Computed values

Crystal & Symmetry & System & Functional & Remark & Result \\
\hline
Cl2Cs2H6O6Te & P21/c & p-type transport & HSE06+SOC & The holes are so heavy that they may hop rather than move in bands, which the calculation assumes & Seebeck coefficient at 600 K (doping 1e+18 per cm³) 809 μV/K; Seebeck coefficient at 600 K (doping 1e+19 per cm³) 611 μV/K; Seebeck coefficient at 600 K (doping 1e+20 per cm³) 412 μV/K; Seebeck coefficient at 600 K (doping 1e+21 per cm³) 211 μV/K \\
ordered MgSnAs1.5P0.5 & C2 & electrons in the conduction band & r2SCAN+SOC & - & Seebeck coefficient at 600 K (doping 1e+18 per cm³) -318 μV/K; Seebeck coefficient at 600 K (doping 1e+19 per cm³) -148 μV/K; Seebeck coefficient at 600 K (doping 1e+20 per cm³) -110 μV/K \\
Ga2Se3TeZn & P1 & p-type transport & r2SCAN+SOC & - & Seebeck coefficient at 600 K (doping 1e+18 per cm³) 568 μV/K; Seebeck coefficient at 600 K (doping 1e+19 per cm³) 373 μV/K; Seebeck coefficient at 600 K (doping 1e+20 per cm³) 201 μV/K; Seebeck coefficient at 600 K (doping 1e+21 per cm³) 92 μV/K \\
BaCr2O8Zn & R-3 & electrons in the conduction band & r2SCAN+SOC & The electrons are so heavy that they may hop rather than move in bands, which the calculation assumes & Seebeck coefficient at 600 K (doping 1e+18 per cm³) -817 μV/K; Seebeck coefficient at 600 K (doping 1e+19 per cm³) -618 μV/K; Seebeck coefficient at 600 K (doping 1e+20 per cm³) -420 μV/K; Seebeck coefficient at 600 K (doping 1e+21 per cm³) -221 μV/K \\